| compound | space group | method | remark | result |
|---|---|---|---|---|
| Ba4FeRh2O9 | P321 | r2SCAN+U | - | volume of the unit cell 724.8 Å³; number of atoms in the cell 48 |
| Nb4AlN5 | No. 12 | DFT (PBE) | - | volume of the unit cell 207.9 Å³; number of atoms in the cell 20 |
| Bi2O2ClBr | No. 99 | MACE-MPA-0 (machine-learned potential) | doubtful: it relaxed to a cell whose proportions differ from the given one's by over 8% | unit cell volume 137.4 Å³; number of atoms in the cell 6; volume per atom 22.89 Å³ |
| Ga4Se3S | No. 156 | PBE+D3(BJ) | - | cell volume 191.1 Å³; number of formula units Z 1 |
| ordered Hf0.25Zr0.75S2 | No. 12 | SevenNet-l3i5 (machine-learned potential) | doubtful: it relaxed to a cell whose proportions differ from the given one's by over 8% | volume of the conventional unit cell 490.2 Å³; number of atoms in the cell 24; volume per atom 20.42 Å³ |
| LaAgBi2 | No. 129 | hybrid DFT (HSE06) | - | unit cell volume 226.4 Å³; number of formula units Z 2; volume per atom 28.30 Å³ |
| ordered Cd0.75Hg0.25Se | No. 166 | DFT (PBEsol) | - | volume of the conventional unit cell (hexagonal axes) 538.7 Å³; number of atoms in the cell 24 |
| SnPbGe2Te6 | P312 | DFT (LDA) | - | volume of the conventional unit cell (10 atoms) 306.2 Å³; volume per atom 30.62 Å³ |
| Ta | Im-3m | EAM (force field) | - | unit cell volume (2 atoms) 36.02 Å³ |
| TiAlO3 | No. 148 | DFT (r2SCAN) | - | unit cell volume (hexagonal axes) 286.1 Å³; number of formula units Z 6 |
| LaGe2 | No. 191 | DFT (PBEsol) | - | cell volume 69.64 Å³; number of formula units Z 1 |
| VSbO4 | No. 9 | r2SCAN+rVV10 | - | unit cell volume (Z = 4) 331.2 Å³ |